First-principles data

Crystal & Symmetry & System & Functional & Remark & Highest-frequency Γ mode without LO–TO splitting [cm⁻¹] \\
\hline
monoclinic ordered Ta0.5Nb0.5W & No. 12 & - & SevenNet-l3i5 (machine-learned potential) & without LO-TO splitting & 220 \\
orthorhombic Ca2PdZn2 & No. 71 & - & HSE06 & without LO-TO splitting & 218 \\
InGa2AlP4 & P-42m & +1% biaxial strain in the (001) plane, other dimensions held & PBEsol & without LO-TO splitting & 408 \\
Cs2PtBi2 & Cmcm & - & MACE-MPA-0 (machine-learned potential) & without LO-TO splitting & 154 \\
Ge3SnTe4 & I-42m & on the lattice of Cd3SnTe4 & r²SCAN & without LO-TO splitting & 138 \\
rhombohedral AlGeSe & No. 166 & - & r²SCAN+rVV10 & without LO-TO splitting & 417 \\
rhombohedral AgCu3 & No. 166 & - & PBEsol & without LO-TO splitting & 260 \\
MgRh2PdB & P4/mmm & - & AM05 & without LO-TO splitting & 579 \\